According to DFT-r2SCAN, LaRhIr [No. 74] has a G of 56.1 GPa, a modulus of elasticity in tension of 151 GPa, a negative ratio of transverse to axial strain of 0.35, a ρ of 12.7 g cm⁻³, a bulk modulus (K) of 166 GPa and a universal elastic anisotropy (A_U) of 0.40.

At the DFT-r2SCAN level, BaScLiSSe2 [Cmcm] shows a CBM effective mass of 0.52 m₀.